Computed values

Cu₃Al₅ in Amm2, no. 38
functional: r2SCAN
volume of the conventional unit cell (Z = 2): 224.7 Å³

LiTiC₂O₆ in R32, no. 155
functional: PET-OMat-S (machine-learned potential)
unit cell volume (hexagonal axes, Z = 3): 307.5 Å³

Ta₃PdAu₂ in P4/mmm, no. 123
functional: PBEsol
volume of the unit cell: 99.28 Å³
number of formula units Z: 1
volume per atom: 16.55 Å³

Mn₂ZrWO₈ in Cmmm, no. 65
functional: MACE-MPA-0 (machine-learned potential)
remark: not the ground state
volume of the conventional unit cell (Z = 2): 290.7 Å³

NaLiC2 in Imm2
functional: SevenNet-l3i5 (machine-learned potential)
unit cell volume: 124.1 Å³
number of formula units Z: 2
volume per atom: 15.51 Å³

LaRhBN in P4/nmm, no. 129
functional: PBEsol
unit cell volume (8 atoms): 110.2 Å³

CsAg₃Re₄O₁₆ in C2, no. 5
functional: r2SCAN
cell volume (Z = 2): 773.8 Å³

Mg3GeSe4 in I-42m
functional: TM
unit cell volume: 434.6 Å³
number of formula units Z: 2

AgCu₂AuSn₂ in I4mm, no. 107
functional: PBE
cell volume V (Z = 2): 226.7 Å³
volume per atom: 18.89 Å³

Rb₂K₂ZnP₂ in R-3m, no. 166
functional: PBEsol
cell volume (hexagonal axes): 738.9 Å³
number of formula units Z: 3

B₂PAs in P-4m2, no. 115
functional: r2SCAN
unit cell volume: 50.55 Å³
number of formula units Z: 1

Ba₂SrCaS₄ in P2/m, no. 10
functional: HSE06
cell volume: 231.8 Å³
number of atoms in the cell: 8